Task: estimate the r2SCAN meta-GGA result for Ba4SrCaO6 (C2/m).
Answer: unit cell volume 463.5 Å³ and number of atoms in the cell 24

Task: estimate the r2SCAN meta-GGA result for ZrNbSiGe (Pmm2, no. 25).
Answer: conventional cell volume (Z = 2) 139.6 Å³